Computed values

Task: estimate the PBEsol result for Sc2AlN3 (space group Immm).
Answer: volume 10 Å³/atom

Task: estimate the r2SCAN+U result for V3O5F (space group P-1).
Answer: net moment 0.4 μB/atom

Task: estimate the HSE06 + spin-orbit coupling result for n-type conduction in α-triphosphorus pentanitride (space group C2/c).
Answer: Seebeck coefficient at 300 K (doping 1e+18 per cm³) -610 μV/K, Seebeck coefficient at 300 K (doping 1e+19 per cm³) -412 μV/K and Seebeck coefficient at 300 K (doping 1e+20 per cm³) -221 μV/K

Q: What does HSE06 give for CaPdF5 (space group C2/c)?
A: The electronic permittivity is 2.68, the refractive index is 1.64, the birefringence is 0.207, the reflectance below the gap is 0.058 and the electronic polarisability is 9.24 Å³ per formula unit.

Q: What does rev-vdW-DF2 give for TiMoS4 (space group Cm)?
A: The energy of formation is -1.2 eV/atom.

Q: What does r2SCAN+rVV10 shifted to the HSE06 gap give for RbCuTe (space group P-6m2)?
A: The computed onset above band gap is 0.13 eV and the efficiency of an ideal solar cell 0.5 μm thick by direct absorption is 26.4 %.

Q: What does LDA give for LaZnAl (space group Imma)?
A: The density of states within about 0.2 eV of the Fermi level is 0.577 states/eV per atom.

Q: What does r2SCAN+rVV10 give for TcO3F (space group P21/c)?
A: The hole mass (at 6° from [101]) is 3.8 m_e, the hole mass (along b) is 6.5 m_e and the hole mass (at 21° from [10−1]) is 11 m_e.